Calculations on 2H-MoS$_2$ with PBEsol, with the gap widened to HSE06's yield an electronic permittivity with the gap widened to HSE06's of 10.7 and a static permittivity with the gap widened to HSE06's of 10.8. With PBEsol, with the gap widened to HSE06's, we obtain for Ca2GeSe2S2 (Ama2) an electronic permittivity with the gap widened to HSE06's of 5.6 and a static permittivity with the gap widened to HSE06's of 13.6. Calculations on Y$_3$Au$_3$Bi$_4$ (I$\bar{4}$3d) (carriers: holes) with PBEsol, with the gap widened to HSE06's yield an electronic permittivity with the gap widened to HSE06's of 32.3 and a static permittivity with the gap widened to HSE06's of 40.1. Calculations on LiBaP (P$\bar{6}$m2) with PBEsol, with the gap widened to HSE06's yield an electronic permittivity with the gap widened to HSE06's of 7.5 and a static permittivity with the gap widened to HSE06's of 26.7. With PBEsol, with the gap widened to HSE06's, we obtain for CsBaBr$_3$ (R3c) an electronic permittivity with the gap widened to HSE06's of 2.6 and a static permittivity with the gap widened to HSE06's of 7.2. With PBEsol, with the gap widened to HSE06's, we obtain for MgHfN2 (I41/amd) an electronic permittivity with the gap widened to HSE06's of 7.1 and a static permittivity with the gap widened to HSE06's of 45.8. With PBEsol, with the gap widened to HSE06's, we obtain for Rb$_2$BaBr$_4$ (I$\bar{4}$2d) an electronic permittivity with the gap widened to HSE06's of 2.9 and a static permittivity with the gap widened to HSE06's of 8.5.